r2SCAN gives monoclinic Co2NiS2 (space group C2) a magnetic moment per formula unit of 0.00 μB.
r2SCAN gives orthorhombic AlSi6 (space group Pmm2) a magnetic moment per formula unit of 0.00 μB.
r2SCAN gives cubic Ca4InMg3 (space group Im-3m) a magnetic moment per formula unit of 0.00 μB.
r2SCAN gives monoclinic AuBaSbTe3 (space group P21/c) a magnetic moment per formula unit of 0.00 μB.
r2SCAN gives Sr6CrN5 (space group P63/mcm) a magnetic moment per formula unit of 0.00 μB.
vdW-DF-cx predicts that orthorhombic CrOCl (chromium(III) oxide chloride) (space group Pmmn) (remark: in its own antiferromagnetic order) has a magnetic moment per formula unit of 0.00 μB.
r²SCAN+rVV10 gives trigonal CaGeI4La2 (space group P-3m1) a magnetic moment per formula unit of 0.00 μB.
r2SCAN predicts that cubic BCo6Sn2 (space group Fm-3m) (remark: doubtful; other calculations of this phase find no net moment) has a magnetic moment per formula unit of 3.60 μB.
HISS gives tetragonal AlMn5Si2 (space group I4/mmm) (remark: another spin order may be lower) a magnetic moment per formula unit of 16.22 μB.
r²SCAN+D4 predicts that tetragonal ThNI (thorium nitride iodide) (space group P4/nmm) has a magnetic moment per formula unit of 0.00 μB.
r2SCAN predicts that Ca2MnPt3Ga4 (space group P-4m2) has a magnetic moment per formula unit of 0.00 μB.
r²SCAN+rVV10 predicts that monoclinic Bi2RaSr2 (space group C2/c) has a magnetic moment per formula unit of 0.00 μB.